Simulation summary

1. Ta2TcOs (space group Fm-3m): r2SCAN meta-GGA volume of the unit cell (16 atoms) 254.4 Å³
2. Th2N3H (space group P3m1): HSE06 hybrid DFT volume of the unit cell (6 atoms) 84.90 Å³
3. double perovskite Ba2PrTaO6 (space group C2/m): HSE06 hybrid DFT volume of the unit cell (Z = 2) 319.2 Å³
4. LaPt2GeSi (space group P4/nmm): DFT (PBE) volume of the unit cell 192.0 Å³, number of atoms in the cell 10